Simulation summary

Within r2SCAN, NaO2 [Pnnm] is found to have a CBM effective mass of 17.00 m0.